First-principles data

Bi1 I1 O2 Zn1 in I4mm / AM05 / unit cell volume (10 atoms) 202.8 Å³
Sn2CGe in P-4m2 / PET-OMAD-S (machine-learned potential) / unit cell volume (4 atoms) 86.52 Å³
Na2BaSrBi2 in P-4m2 / DFT (PBEsol) / unit cell volume 238.7 Å³ / number of formula units Z 1 / volume per atom 39.79 Å³
La4N2S3 in Pnnm / r2SCAN+rVV10 / unit cell volume (18 atoms) 419.4 Å³